DFT results

r²SCAN predicts that Ca4PdAu2 (R-3m) has an unscreened free-electron (Drude) plasma energy of 3.50 eV, a first (lowest) plasmon energy of 4.02 eV, an energy width of the transparent range above the plasmon of 0.00 eV, a plasmonic figure of merit −ε′/ε″ at 633 nm of 0.64, a solar energy absorption of an opaque layer of 34 % and a visible light transmission (VLT) through a 10 nm film of 44 %.
r2SCAN+rVV10 predicts that BaPdSnSb (Cmcm) has an unscreened free-electron (Drude) plasma energy of 3.75 eV, a smallest principal value of unscreened ħω_p of 2.42 eV, a first (lowest) plasmon energy of 11.42 eV, a plasmonic figure of merit −ε′/ε″ at 633 nm of 0.18, a solar energy absorption of an opaque layer of 44 % and a visible light transmission (VLT) through a 10 nm film of 33 %.
r²SCAN gives ScAs (P63/mmc) an unscreened free-electron (Drude) plasma energy of 1.99 eV, a smallest principal value of unscreened ħω_p of 1.64 eV, a first (lowest) plasmon energy of 9.81 eV, a solar energy absorption of an opaque layer of 59 %, a visible light transmission (VLT) through a 10 nm film of 35 % and a hyperbolic window width of 0.00 eV.
r²SCAN predicts that La2Rh4GaGe3 (P-4m2) has an unscreened free-electron (Drude) plasma energy of 3.76 eV, a smallest principal value of unscreened ħω_p of 2.17 eV, a first (lowest) plasmon energy of 14.58 eV, a plasmonic figure of merit −ε′/ε″ at 633 nm of 0.03, a solar energy absorption of an opaque layer of 42 % and a visible light transmission (VLT) through a 10 nm film of 31 %.
r²SCAN gives Nb2NiIr (P4/mmm) an unscreened free-electron (Drude) plasma energy of 6.58 eV, a smallest principal value of unscreened ħω_p of 6.52 eV, a first (lowest) plasmon energy of 13.74 eV, a plasmonic figure of merit −ε′/ε″ at 633 nm of 0.12, a solar energy absorption of an opaque layer of 34 % and a visible light transmission (VLT) through a 10 nm film of 13 %.
r²SCAN gives MgRuSb (Pnma) an unscreened free-electron (Drude) plasma energy of 3.04 eV, a smallest principal value of unscreened ħω_p of 2.32 eV, a first (lowest) plasmon energy of 17.30 eV, a solar energy absorption of an opaque layer of 50 %, a visible light transmission (VLT) through a 10 nm film of 26 % and a hyperbolic window width of 0.00 eV.